DFT results

We ran r2SCAN+rVV10 on BaY2Te4 in Pnma and found that its VBM-referenced center of mass of the occupied Te 5p partial DOS is -1.98 eV.
We ran DFT (r2SCAN) on YScV2O8 in I-4m2 and found that its vibrational contribution to the free energy at 50 K is 73 meV/atom, its vibrational contribution to the free energy at 100 K is 72 meV/atom, its vibrational contribution to the free energy at 200 K is 63 meV/atom, its vibrational contribution to the free energy at 298 K is 47 meV/atom, its vibrational contribution to the free energy at 600 K is -37 meV/atom and its vibrational contribution to the free energy at 1000 K is -203 meV/atom.
When LaSb2 (lanthanum diantimonide) in Cmce is calculated with r2SCAN+rVV10, the mean Bader effective charge QB of La is 1.51 e and the mean Bader effective charge QB of Sb is -0.76 e.
We ran DFT (r2SCAN) on Ca2YMgSe4 in P2/m (remark: metallic, and in good metals electrons carry most of the heat) and found that its Pugh's ratio B/G is 1.60, its compressional wave velocity is 5.08 km s⁻¹, its transverse wave speed cT is 2.97 km s⁻¹, its Debye velocity is 3.29 km s⁻¹, its T_Debye is 339 K and its minimum lattice thermal conductivity is 0.73 W/m-K.
When PtSnS in P2_13 is calculated with DD-r2SCANH with spin-orbit coupling, the calculated electronic band gap is 1.05 eV.
When Fd-3m HfMo2(111) on I41/a BaAu2O4(110) is calculated with r2SCAN+rVV10, the d_min (film–substrate) is 1.97 Å and the interfacial dipole is -0.209 eV.
When ordered AlSb0.25As0.75 in P-43m is calculated with DFT (r2SCAN), the high-frequency dielectric constant ε∞ (r2SCAN) is 8.80.
When Nb5Cr4 in I4/mmm is calculated with SevenNet-0 (machine-learned potential), the atomic volume is 15.5 Å³ per atom.
We ran hybrid DFT (HSE06) on a (011)-oriented NaAg3O2 surface in Ibam (a half-occupied layer of Na termination above O, from the bulk band edges) and found that its E_vac − E_CBM is 2.60 eV.
We ran r2SCAN + SOC on La(BF4)3 in P63/m and found that its SOC-induced valence-band spin splitting is 0.00 meV, its valence-band spin-splitting coefficient α is 0.00 eV Å, its conduction-electron spin splitting is 0.00 meV and its conduction-band spin-splitting coefficient α is 0.00 eV Å.
When 1T-PtS2 in P-3m1 (+2.25% shear strain between [1-100] and [0001]) is calculated with HSE06+D3, the average nearest-neighbor distance is 2.370 Å, the d_min(S–first shell) is 2.370 Å and the longest S bond length in the first coordination shell is 2.372 Å.
We ran r2SCAN+rVV10 on a (110)-oriented ordered Mg0.25Hg0.75S surface in P-43m (a half-occupied layer of Hg2S2 termination above MgHgS2, from the bulk band edges) and found that its surface ionization potential (IP) is 7.11 eV.
When Fe2Ge3 in Pcca is calculated with DFT (r2SCAN) (remark: With all its spins parallel, the crystal lies 125 meV per spin above this order in r2SCAN, which is far less than in the model. So its spins don't follow the model, and none of these values can be relied on), the TN is 854 K, the mean-field critical temperature is 1220 K, the Weiss temperature is -1800 K, the energy width of the spin-wave spectrum is 638 meV and the max. magnon speed is 160 km s⁻¹.
We ran DFT (r2SCAN) on Y8P3S4 in C2/m and found that its stiffness coefficient c46 is 0.3 GPa.
When Ba2Na3Se2Te2 in I4/mmm is calculated with PET-OMAD-S (machine-learned potential), the single-crystal elastic constant C11 is 52.78 GPa, the single-crystal elastic constant C12 is -5.82 GPa, the single-crystal elastic constant C13 is 14.46 GPa, the single-crystal elastic constant C33 is 27.32 GPa and the single-crystal elastic constant C44 is -14.01 GPa.
When In2NbCl4F2 in C2/m is calculated with r2SCAN+rVV10, the heat of formation is -1.82 eV/atom.
We ran r2SCAN+rVV10 on C16H11MnMoO9S2 in P-1 and found that its Vzz at the Mn nucleus is -2.75 ×10²¹ V/m², its Mn-site field-gradient asymmetry parameter is 0.97, its Mn NQCC (absolute value) is 22.0 MHz, its highest Mn NQR frequency is 5.84 MHz, its Vzz at the Mo nucleus is 7.48 ×10²¹ V/m² and its Mo-site field-gradient asymmetry parameter is 0.51.
When PdV2Se2S4 in C2/m is calculated with r2SCAN+rVV10, the stiffness coefficient c11 is 47.3 GPa, the stiffness coefficient c12 is 12.2 GPa, the stiffness coefficient c13 is 23.4 GPa, the stiffness coefficient c22 is 152 GPa, the stiffness coefficient c23 is 28.6 GPa and the stiffness coefficient c33 is 152 GPa.
When face-centered cubic Pt (100) grown on tetragonal LiOH (001) is calculated with r2SCAN+rVV10 (remark: this method failed a lab check: work of separation), the separation work is 0.533 J/m2.
When BaSiO3 (barium metasilicate) in P-1 is calculated with DFT (r2SCAN), the CBM effective mass is 0.52 m0.
When CdSiP2 (cadmium silicon phosphide) in I-42d (-2.4% axial strain in the [110] direction) is calculated with vdW-DF-cx, the harmonic mean of the directional hole effective masses is 0.286 m0. As measured, unstrained CdSiP2 (chalcopyrite, I-42d) has a hole mass of 0.7 m_e.
When Y2Al2Sn3 in C2/m is calculated with DFT (PBEsol), the PBEsol orientation-averaged coefficient of linear thermal expansion α at 300 K in the full quasiharmonic approximation is 15.4 ppm/K and the fraction of the positive contribution to thermal expansion canceled by modes with negative Grüneisen parameters at 300 K (PBEsol) is 0.00 %.
When V6CrFe5 in Immm is calculated with r2SCAN + SOC, the E_MAE is 0.0034 meV per magnetic atom, the hardness parameter κ is 0.87, the theoretical maximum energy product is 14 kJ/m³ and the spin part of the magnetisation is 0.26 T.
We ran r2SCAN+U on Tl2Cu3RuF12 in C2/m and found that its saturation magnetisation μ_0M_s is 0.12 T.